Formula; Symmetry; Theory; Result
BrCl6RbRu; P1, No. 1; r2SCAN+rVV10 shifted to the HSE06 gap; "real part of the refractive index at 589 nm with the electric field 6° off the a axis 2.03; n at 589 nm along the indicatrix axis 32° from the crystallographic c axis 2.14; principal refractive index at 589 nm (34° from b) 2.67"
B2BaO6V; R-3, No. 148; r2SCAN+U shifted to the HSE06 gap; "no(589 nm) 2.09; refractive index for 589 nm light polarised parallel to the c-axis 1.88"
C5H6ClN3O3; P21/c; r2SCAN+rVV10 shifted to the HSE06 gap; "real part of the refractive index at 589 nm with the electric field 46° off the a axis 1.52; n (E ∥ b, λ = 589 nm) 1.87; n at 589 nm along the indicatrix axis 32° from the crystallographic c axis 2.07"
RbTl(BH4)2; R-3m; r2SCAN shifted to the HSE06 gap; "no(589 nm) 1.73; refractive index for 589 nm light polarised parallel to the c-axis 1.72"
Rb2PuCl5; Pnma; r2SCAN+rVV10 shifted to the HSE06 gap; "refractive index at 589 nm for light polarized along a 1.69; n (E ∥ b, λ = 589 nm) 1.71; refractive index for 589 nm light polarised parallel to the c-axis 1.69"
CaYb(CN2)I2; Cm; r2SCAN+rVV10 shifted to the HSE06 gap; "n at 589 nm along the indicatrix axis 19° from the crystallographic c axis 1.90; n (E ∥ b, λ = 589 nm) 1.95; real part of the refractive index at 589 nm with the electric field 13° off the a axis 2.15"
Cl6Cs2Cu2Pb; C2/m, No. 12; r2SCAN shifted to the HSE06 gap + SOC; "n at 589 nm along the indicatrix axis 4° from the crystallographic c axis 1.94; n (E ∥ b, λ = 589 nm) 1.96; n(589 nm) nearly ⊥ bc 2.03"
strontium magnesium tetrafluoride; P2_1, No. 4; r2SCAN shifted to the HSE06 gap; "RI (589 nm, ⊥ bc plane) 1.43; n (E ∥ b, λ = 589 nm) 1.44; refractive index for 589 nm light polarised parallel to the c-axis 1.44"
C7H11KO9S; P-1, No. 2; r2SCAN+rVV10 shifted to the HSE06 gap; "principal refractive index at 589 nm (20° from b) 1.52; n(589 nm) nearly ⊥ bc 1.77; n at 589 nm along the indicatrix axis 16° from the crystallographic c axis 1.85"
AgNbO6W; P-31c, No. 163; r2SCAN shifted to the HSE06 gap; "no(589 nm) 2.52; refractive index for 589 nm light polarised parallel to the c-axis 2.42"
stillwellite-type BGeO5Pr; P3_1, No. 144; r2SCAN shifted to the HSE06 gap; "no(589 nm) 1.81; refractive index for 589 nm light polarised parallel to the c-axis 1.85"
C4H2BrIN2; Pnma, No. 62; r2SCAN+rVV10 shifted to the HSE06 gap; "refractive index at 589 nm for light polarized along a 2.05; n (E ∥ b, λ = 589 nm) 1.69; refractive index for 589 nm light polarised parallel to the c-axis 2.20"
AgOSbSe; P4/nmm, No. 129; r2SCAN shifted to the HSE06 gap; "no(589 nm) 4.08; refractive index for 589 nm light polarised parallel to the c-axis 4.44"
AgBr3CsH; C2/m, No. 12; r2SCAN+rVV10 shifted to the HSE06 gap; "n (E ∥ b, λ = 589 nm) 1.84; real part of the refractive index at 589 nm with the electric field 13° off the a axis 1.84; n at 589 nm along the indicatrix axis 13° from the crystallographic c axis 1.90"
rhodium disulphide; Pnma, No. 62; r2SCAN shifted to the HSE06 gap; "refractive index at 589 nm for light polarized along a 4.79; n (E ∥ b, λ = 589 nm) 4.67; refractive index for 589 nm light polarised parallel to the c-axis 4.27"
BaMnSe3Zn; Cmcm, No. 63; r2SCAN+rVV10 shifted to the HSE06 gap; "refractive index at 589 nm for light polarized along a 2.66; n (E ∥ b, λ = 589 nm) 2.61; refractive index for 589 nm light polarised parallel to the c-axis 2.68"
CeCoK2O4; I-4, No. 82; r2SCAN+U shifted to the HSE06 gap; "no(589 nm) 1.99; refractive index for 589 nm light polarised parallel to the c-axis 1.95"
CeNp3Rb4S8; R-3m, No. 166; r2SCAN+rVV10 shifted to the HSE06 gap; "no(589 nm) 2.91; refractive index for 589 nm light polarised parallel to the c-axis 2.20"
ClCrI2; C2/m, No. 12; r2SCAN+U+rVV10 shifted to the HSE06 gap; "n at 589 nm along the indicatrix axis 43° from the crystallographic c axis 2.45; n (E ∥ b, λ = 589 nm) 2.66; real part of the refractive index at 589 nm with the electric field 26° off the a axis 3.04"
FeO7P2; P-1, No. 2; r2SCAN+U shifted to the HSE06 gap; "real part of the refractive index at 589 nm with the electric field 56° off the a axis 1.73; principal refractive index at 589 nm (42° from b) 1.91; real part of the refractive index at 589 nm with the electric field 47° off the a axis 2.53"
GeOS2Tl2; P-1, No. 2; r2SCAN+rVV10 shifted to the HSE06 gap; "real part of the refractive index at 589 nm with the electric field 19° off the a axis 2.61; n at 589 nm along the indicatrix axis 7° from the crystallographic c axis 2.68; principal refractive index at 589 nm (14° from b) 2.76"
cadmium diarsenide; P2_1/c, No. 14; r2SCAN+rVV10 shifted to the HSE06 gap; "refractive index for 589 nm light polarised parallel to the c-axis 3.47; RI (589 nm, ⊥ bc plane) 3.78; n (E ∥ b, λ = 589 nm) 3.88"
F9Li2NpTl3; P-3m1, No. 164; r2SCAN shifted to the HSE06 gap; "no(589 nm) 1.74; refractive index for 589 nm light polarised parallel to the c-axis 1.76"
C12H12F3NO3S; P1, No. 1; r2SCAN+rVV10 shifted to the HSE06 gap; "real part of the refractive index at 589 nm with the electric field 41° off the a axis 1.58; n at 589 nm along the indicatrix axis 29° from the crystallographic c axis 1.77; principal refractive index at 589 nm (36° from b) 1.78"